We ran PET-MAD-S 1.6 (machine-learned potential) on rhombohedral As1 Ga1 P1 Sb1 (space group R3m) and found that its volume of the conventional unit cell (hexagonal axes) is 675.8 Å³ and its number of atoms in the cell is 24.
We ran PBE+U on tetragonal Fe6 O8 Pb1 (space group I4/mmm) and found that its volume of the conventional unit cell is 452.7 Å³, its number of atoms in the cell is 30 and its volume per atom is 15.09 Å³.
We ran r2SCANh on monoclinic Au1 N5 O14 (space group P2_1/c) and found that its volume of the conventional unit cell (Z = 2) is 513.6 Å³ and its volume per atom is 12.84 Å³.
We ran MS1 on SnGeAs2 (space group I-42d) and found that its volume of the conventional unit cell (16 atoms) is 399.6 Å³ and its volume per atom is 24.98 Å³.
We ran optPBE-vdW on monoclinic In4 S3 Se3 (space group Cm) and found that its volume of the conventional unit cell is 521.0 Å³, its number of formula units Z is 2 and its volume per atom is 26.05 Å³.
When rhombohedral C1 Mo2 Si1 (space group R-3m) is calculated with DFT (LDA), the volume of the conventional unit cell (hexagonal axes) is 150.4 Å³ and the number of atoms in the cell is 12.
When ZnO (space group P42/mnm) is calculated with DFT-PBEsol, the volume of the conventional unit cell is 99.28 Å³ and the number of atoms in the cell is 8.
When NaCuZnSnSe4 (space group I-4) is calculated with DFT-PBEsol, the volume of the conventional unit cell is 403.7 Å³ and the number of atoms in the cell is 16.
We ran HSE03 on V2Pd5Pt (space group I4/mmm) (remark: not the ground state) and found that its volume of the conventional unit cell is 236.7 Å³ and its number of formula units Z is 2.
We ran r2SCAN+rVV10 on CH3I (space group Pnma) and found that its volume of the conventional unit cell is 305.2 Å³ and its number of atoms in the cell is 20.
When monoclinic Cd5 S2 Se2 Te2 Zn1 (space group Cm) is calculated with rev-vdW-DF2, the volume of the conventional unit cell is 706.6 Å³, the number of formula units Z is 2 and the volume per atom is 29.44 Å³.
We ran DFT (r2SCAN) on Ni2ZnGe (space group Fm-3m) and found that its volume of the conventional unit cell is 188.8 Å³ and its number of formula units Z is 4.
When tetragonal C6 Hf1 Ta2 V3 (space group P4/mmm) is calculated with DFT-PBEsol, the volume of the conventional unit cell (12 atoms) is 122.2 Å³ and the volume per atom is 10.18 Å³.
When hexagonal As1 C2 Zr3 (space group P6_3/mmc) is calculated with DFT-PBEsol, the volume of the conventional unit cell is 178.6 Å³ and the number of atoms in the cell is 12.
When Rb5CuSbAs (space group R3m) is calculated with PET-MAD-S 1.6 (machine-learned potential), the volume of the conventional unit cell (hexagonal axes, 24 atoms) is 886.8 Å³.
We ran DFT-PBEsol on BeCdSn2SbAs3 (space group Cm) and found that its volume of the conventional unit cell (16 atoms) is 417.0 Å³.
When orthorhombic Cu1 La3 O2 S3 (space group Pnma) is calculated with DFT-PBEsol, the volume of the conventional unit cell is 669.2 Å³ and the number of atoms in the cell is 36.
When rhombohedral Br1 I1 Ni1 (space group R3m) is calculated with rev-vdW-DF2, the volume of the conventional unit cell (hexagonal axes, 9 atoms) is 229.1 Å³.
We ran PET-OMat-S (machine-learned potential) on hexagonal B1 Pt2 (space group P6_3/mmc) and found that its volume of the conventional unit cell is 78.13 Å³, its number of formula units Z is 2 and its volume per atom is 13.02 Å³.
When Y2Pd6Si (space group Fm-3m) is calculated with DFT (r2SCAN), the volume of the conventional unit cell is 634.0 Å³ and the number of formula units Z is 4.
When orthorhombic Ir4 Mn1 Mo3 (space group Cmmm) is calculated with PET-OMat-S (machine-learned potential), the volume of the conventional unit cell is 232.4 Å³ and the number of atoms in the cell is 16.
We ran BLYP on α-KHF2 (space group I4/mcm) and found that its volume of the conventional unit cell (16 atoms) is 234.2 Å³.
We ran GFN1-xTB (tight binding) on cubic Al1 In3 N4 (space group P-43m) and found that its volume of the conventional unit cell (8 atoms) is 127.8 Å³.
When monoclinic As1 Ga2 P1 (space group Cm) is calculated with DFT (r2SCAN), the volume of the conventional unit cell (16 atoms) is 343.2 Å³.
When Sr3CaPd4P4 (space group Pmm2) is calculated with MACE-MPA-0 (machine-learned potential), the volume of the conventional unit cell is 260.3 Å³, the number of atoms in the cell is 12 and the volume per atom is 21.70 Å³.
When tetragonal Au1 Ba1 Ge3 (space group I4mm) is calculated with HSE12, the volume of the conventional unit cell (10 atoms) is 225.1 Å³.
When tetragonal Cu1 Mg1 Sc2 (space group P4/mmm) is calculated with hybrid DFT (HSE06), the volume of the conventional unit cell is 82.21 Å³, the number of formula units Z is 1 and the volume per atom is 20.55 Å³.
We ran DFT (r2SCAN) on orthorhombic C1 Ca1 La2 Sn1 (space group Cmmm) and found that its volume of the conventional unit cell (10 atoms) is 274.0 Å³.
We ran hybrid DFT (HSE06) on orthorhombic Be1 Hg1 S2 (space group Pmc2_1) and found that its volume of the conventional unit cell (8 atoms) is 154.4 Å³.
When cubic As1 Cu3 (space group Pm-3m) is calculated with DFT-PBEsol, the volume of the conventional unit cell (4 atoms) is 50.62 Å³.
We ran r2SCAN+rVV10 on monoclinic Cu1 In1 Se2 (space group P2/m) and found that its volume of the conventional unit cell (Z = 2) is 189.3 Å³ and its volume per atom is 23.66 Å³.
We ran HISS on tetragonal Ag2 Al2 Cu1 (space group I4/mmm) and found that its volume of the conventional unit cell (10 atoms) is 157.5 Å³ and its volume per atom is 15.75 Å³.